DFT results

With PET-OMat-S (machine-learned potential), we obtain for Zr$_\text{Al}$ in β1-Cu$_{3}$Al (Fm$\bar{3}$m) (1/8 substitution) a substitution energy E$_{sub}$ of 1.12 eV. Calculations on Pb substituting for In (site 3 of 5) in In5P2Sb3 (Cm) (1 in 15) with DFT (PBEsol) yield a substitution energy E$_{sub}$ of 0.96 eV. With DFT (r2SCAN), we obtain for Fe$_\text{Hf}$ in HfPt$_{2}$Ni (P4/mmm) (1/8 substitution) a substitution energy E$_{sub}$ of 2.68 eV. With DFT (LDA), we obtain for W$_\text{Si}$ in fluorite-type cobalt disilicide (1/16 substitution) (remark: doubtful: it includes the strain energy of another functional's geometry) a substitution energy E$_{sub}$ of 1.07 eV. Calculations on C$_\text{N}$ in CsBiN (C2/m) (1/8 substitution) with DFT (r2SCAN) yield a substitution energy E$_{sub}$ of -0.55 eV. With rVV10, we obtain for As$_\text{Se}$ (site 1 of 5) in Nb$_{2}$Mo$_{2}$S$_{3}$Se$_{5}$ (Cm) (1/15 substitution) (remark: doubtful: the cell isn't fully relaxed) a substitution energy E$_{sub}$ of 1.38 eV. With SevenNet-0 (machine-learned potential), we obtain for Na$_\text{Ir}$ in iridium dioxide (IrO$_{2}$) (P4$_{2}$/mnm) (1/8 substitution) a substitution energy E$_{sub}$ of -0.66 eV. With DFT (r2SCAN), we obtain for Te$_\text{Se}$ (5-fold site) in CaY$_{2}$Se$_{4}$ (P2/m) (1/16 substitution) a substitution energy E$_{sub}$ of 0.97 eV. With DFT (r2SCAN), we obtain for vanadium substituting for scandium (13-fold site) in Sc$_{5}$P$_{4}$O (I4) (1/15 substitution) a substitution energy E$_{sub}$ of 2.14 eV. With r2SCAN+rVV10, we obtain for Ba$_\text{Sr}$ in SrCuCrAs$_{2}$ (I$\bar{4}$m2) (1/5 substitution) (remark: doubtful: it includes the strain energy of another functional's geometry) a substitution energy E$_{sub}$ of -0.18 eV. With PET-OMat-S (machine-learned potential), we obtain for Sc$_\text{Hf}$ in HfNbZn$_{2}$ (P4/mmm) (1/8 substitution) a substitution energy E$_{sub}$ of -0.04 eV. With DFT (LDA), we obtain for Bi$_\text{Se}$ (next to 1 Cd and 3 Zn) in CdZnSe$_{2}$ (C2) (1/18 substitution) (remark: doubtful: it includes the strain energy of another functional's geometry) a substitution energy E$_{sub}$ of 2.72 eV. With PET-OMat-S+D3(BJ) (machine-learned potential), we obtain for S$_\text{I}$ in RbKBrI (P4/mmm) (1/8 substitution) a substitution energy E$_{sub}$ of 2.10 eV. With OFR2, we obtain for Zr substituting for Hf (site 1 of 2) in Hf2CSe (R3m) (1 in 14) (remark: doubtful: it includes the strain energy of another functional's geometry) a substitution energy E$_{sub}$ of -0.17 eV. Calculations on Se$_\text{I}$ in PoSbI (C2/m) (1/12 substitution) with DFT (LDA) yield a substitution energy E$_{sub}$ of 1.45 eV. With BEEF-vdW, we obtain for Co$_\text{Ni}$ (site 1 of 5) in MoMnNi$_{14}$ (P4/mmm) (1/28 substitution) (remark: doubtful: it includes the strain energy of another functional's geometry) a substitution energy E$_{sub}$ of 0.04 eV.